Computed values

chalcopyrite ZnGeP2 by rVV10 -> energy of formation -0.2 eV/atom; vs experiment: formation enthalpy = -96.7 kJ/mol
C13H14N2O4 (space group P-1, no. 2) by r²SCAN+rVV10 -> energy of formation -0.2 eV/atom
Pt3Ni4 (space group C2/m) by PBEsol -> energy of formation -0.1 eV/atom
Ba2MoF8 (space group C2/m) by r²SCAN+U -> energy of formation -3.6 eV/atom
In2GaAlSb2AsP (space group Cm, no. 8) by SevenNet-l3i5 (machine-learned potential) -> energy of formation -0.2 eV/atom
Hf2TiO5 (space group P-1) by r²SCAN+U -> energy of formation -3.5 eV/atom
Zn2SiF8 (space group C2/m, no. 12) by PET-MAD-S 1.6 (machine-learned potential) -> energy of formation -2.9 eV/atom
antiperovskite Ce3AlN by r2SCAN -> energy of formation -0.9 eV/atom
Ca2Pt6SiB (space group R-3m, no. 166) by r2SCAN -> energy of formation -0.9 eV/atom
NiCu14Si (space group Amm2, no. 38) by r2SCAN -> energy of formation 0.0 eV/atom
Fe11Ti5O24 (space group P1, no. 1) by r²SCAN+U -> energy of formation -2.2 eV/atom
Mn3Sn2S2 (space group R-3m) by r2SCAN -> energy of formation -0.4 eV/atom
Tm3S4 (space group Pmmm, no. 47) by r²SCAN+rVV10 -> energy of formation -2.4 eV/atom
C10H8N2S (space group P-1) by r²SCAN+rVV10 -> energy of formation 0.1 eV/atom
PbSe2 (space group Pnnm) by PBEsol -> energy of formation -0.2 eV/atom
Cu2InSnS4 (space group I-42m, no. 121) by r2SCAN -> energy of formation -0.5 eV/atom
CsAg2AuS2 (space group C2/c, no. 15) by PBEsol -> energy of formation -0.5 eV/atom
orthorhombic Er5Si4 by r2SCAN -> energy of formation -0.8 eV/atom
InMnI3 (space group C2/m) by BEEF-vdW (remark: not the ground state; doubtful: it includes the strain energy of another functional's geometry) -> energy of formation -0.7 eV/atom
Ga2AlBAs4 (space group P3m1, no. 156) by HSE06 (remark: doubtful: it includes the strain energy of another functional's geometry) -> energy of formation -0.2 eV/atom
IrPtZn6 (space group Pmm2, no. 25) by r2SCAN -> energy of formation -0.3 eV/atom
Ag2Al2Se3S (space group C2, no. 5) by PET-OMat-S (machine-learned potential) -> energy of formation -0.7 eV/atom
CsHoZnTe3 (space group Cmcm, no. 63) by revPBE -> energy of formation -1.1 eV/atom
Ga8B4AsPSb10 (space group Cm, no. 8) by PET-OMAD-S (machine-learned potential) -> energy of formation 0.1 eV/atom